Compound & Symmetry & Case & Theory & Result & observed \\
\hline
moissanite-6H (silicon carbide) & - & under +3.6% shear between [11-20] and [1-100] & GFN1-xTB (tight binding) & electron effective mass 0.61 m_e & unstrained SiC (6H, P63mc): electron mass = 0.61 m_e \\
KTP-type silver titanyl phosphate & - & - & r2SCAN + SOC & spin-orbit-induced spin splitting in the valence band 26 meV; coefficient α of the SOC-induced valence-band spin splitting 0.20 eV Å; SOC-induced conduction-band spin splitting 0.00 meV & - \\
Ti$_{4}$MoSe$_{4}$ & I4/m, #87 & - & r2SCAN & minimum over directions of the phonon-limited resistivity ρ at 300 K (r2SCAN, with SOC correction if any) 60.04 μΩ cm & - \\
copper(I) tetrabromoaluminate & P-42c, #112 & $\mathrm{Ti_{Al}}$ center & r2SCAN+rVV10 with HSE06 band edges & ZPL energy for electron capture by the +1 charge state 2.67 eV; Franck-Condon shift d$_{FC}$ for capture of an electron by a center of charge +1 0.22 eV; average phonon energy for electron capture in charge state +1 23 meV; S (Huang–Rhys, lower bound) for e⁻ capture at q = +1 9.6; classical barrier for nonradiative electron capture in the +1 charge state 6.66 eV; emission peak energy for radiative electron capture in charge state +1 2.45 eV & - \\
CaMg$_{2}$S$_{3}$ & C2/m, #12 & - & PBEsol & reciprocal of the direction-averaged inverse hole effective mass 0.561 m_e; Voigt–Reuss–Hill shear modulus 46.46 GPa; aggregate Young's modulus Y (VRH) 114.5 GPa; Poisson's ratio from the Hill-averaged bulk and shear moduli 0.232; longitudinal wave speed c$_{L}$ in a polycrystal 7.037 km s⁻¹ & - \\
NaGdO2 & I41/amd & - & r2SCAN & percentage change in lattice constant a for a volume change of 1% 0.13; percent change in lattice parameter c per 1% change in volume 0.73 & - \\
Sr4Pd & I4/mmm & - & r2SCAN+rVV10 & real part of the dielectric function at 633 nm -8.1; absorptive part ε$_{2}$ of the complex permittivity for 633 nm light 6.8 & - \\
diphosphorus trisulfide & Pmn2$_{1}$, #31 & absolute temperature 600 K & r2SCAN+rVV10 & lattice thermal conductivity (k$_{L}$) 2.1 W/(m·K); lattice thermal conductivity without isotope scattering 2.1 W/(m·K); phonon thermal conductivity κ$_{ph}$ in grains of size 100 nm 1.8 W/(m·K); lattice thermal diffusivity 1.3 mm²/s; isochoric heat capacity Cv 1.60 MJ/(m³ K); heat-capacity-weighted anharmonic phonon linewidth as a percentage of frequency 2.9 & - \\